DFT results

According to r2SCAN, YbFe4Sb12 (Im-3) has an E$_{hull}$ of 53 meV/atom, an atomization energy per atom of 3.09 eV/atom, an electronic DOS g(E$_F$) of 0.33 per eV per atom, a γ$_{bare}$ of 13.1 mJ/(mol K²), a calculated density of 7.96 g/cm³ and a formation energy with SOC of -0.076 eV/atom. As measured, it has a Sommerfeld coefficient of 75 mJ/(mol K²) (filled skutterudite, polycrystal, approximate, fit from 5 to 15 K; rises at lower temperature, specific heat). According to r2SCAN+rVV10, Al$_4$(P$_2$S$_6$)$_3$ (C2) has a C$_V$ at 50 K of 95 J/(mol K), a C$_V$ at 100 K of 274 J/(mol K), a C$_V$ at 200 K of 484 J/(mol K), a C$_V$ at 298 K of 580 J/(mol K), a C$_V$ at 600 K of 664 J/(mol K) and a C$_V$ at 1000 K of 686 J/(mol K). According to r2SCAN+rVV10, RbUSeS (R3m) has an E$_{hull}$ of 25 meV/atom, an atomization energy per atom of 4.81 eV/atom, an electronic DOS g(E$_F$) of 0.10 per eV per atom, a γ$_{bare}$ of 0.96 mJ/(mol K²), a calculated density of 6.01 g/cm³ and a formation energy with SOC of -1.637 eV/atom. At the r2SCAN level, MgFeRhPt (F-43m) shows an E$_{hull}$ of 80 meV/atom, an atomization energy per atom of 4.87 eV/atom, an electronic DOS g(E$_F$) of 0.83 per eV per atom, a γ$_{bare}$ of 7.84 mJ/(mol K²), a calculated density of 10.99 g/cm³ and a formation energy with SOC of -0.480 eV/atom. According to r2SCAN, Ti$_6$FeCo (I4/mmm) has an E$_{hull}$ of 48 meV/atom, an atomization energy per atom of 4.80 eV/atom, an electronic DOS g(E$_F$) of 1.02 per eV per atom, a γ$_{bare}$ of 19.28 mJ/(mol K²) and a calculated density of 5.49 g/cm³. At the r2SCAN level, InTi$_4$S$_8$ (F-43m) shows an E$_{hull}$ of 2 meV/atom, an atomization energy per atom of 4.88 eV/atom, an electronic DOS g(E$_F$) of 0.13 per eV per atom, a γ$_{bare}$ of 4.0 mJ/(mol K²) and a calculated density of 3.54 g/cm³. According to PBEsol+DMFT, TiIr2 (Cmmm) has an electronic specific heat coefficient of 4.344 mJ/(mol K²). At the PBEsol+DMFT level, Z phase (NbCrN) (+1% uniaxial strain along [001]) shows an electronic specific heat coefficient of 2.889 mJ/(mol K²). At the r2SCAN level, TaPtCu (P-6m2) shows an E$_{hull}$ of 50 meV/atom, an atomization energy per atom of 6.26 eV/atom, an electronic DOS g(E$_F$) of 0.55 per eV per atom, a γ$_{bare}$ of 3.87 mJ/(mol K²), a calculated density of 16.47 g/cm³ and a formation energy with SOC of -0.416 eV/atom. According to r2SCAN, WCr$_7$ (R-3m) has an E$_{hull}$ of 76 meV/atom, an atomization energy per atom of 3.97 eV/atom, an electronic DOS g(E$_F$) of 0.14 per eV per atom, a γ$_{bare}$ of 2.64 mJ/(mol K²), a calculated density of 8.56 g/cm³ and a formation energy with SOC of 0.080 eV/atom. According to PBEsol+DMFT, YZnNiSn$_2$ (I-4m2) has an electronic specific heat coefficient of 3.165 mJ/(mol K²). According to r2SCAN, Nb$_2$Pt$_9$Ag (P4/mmm) has an E$_{hull}$ of 4 meV/atom, an atomization energy per atom of 6.09 eV/atom, an electronic DOS g(E$_F$) of 0.43 per eV per atom, a γ$_{bare}$ of 12.2 mJ/(mol K²), a calculated density of 18.1 g/cm³ and a formation energy with SOC of -0.501 eV/atom. According to PBEsol+DMFT, CoNi$_3$ (P4/mmm) has an electronic specific heat coefficient of 106.68 mJ/(mol K²). At the r2SCAN level, La$_{11}$Ni$_4$Sn$_6$ (C2/m) shows an E$_{hull}$ of 6 meV/atom, an atomization energy per atom of 4.59 eV/atom, an electronic DOS g(E$_F$) of 0.48 per eV per atom, a γ$_{bare}$ of 23.7 mJ/(mol K²), a calculated density of 6.60 g/cm³ and a formation energy with SOC of -0.716 eV/atom. According to r2SCAN, La$_{12}$Co$_5$Zn (Immm) has an E$_{hull}$ of 44 meV/atom, an atomization energy per atom of 4.06 eV/atom, an electronic DOS g(E$_F$) of 0.69 per eV per atom, a γ$_{bare}$ of 29.3 mJ/(mol K²) and a calculated density of 6.79 g/cm³. At the r2SCAN level, LaSbO (C2/m) shows an E$_{hull}$ of 7 meV/atom, an atomization energy per atom of 5.57 eV/atom, an electronic DOS g(E$_F$) of 0.016 per eV per atom, a γ$_{bare}$ of 0.12 mJ/(mol K²), a calculated density of 6.43 g/cm³ and a formation energy with SOC of -2.471 eV/atom.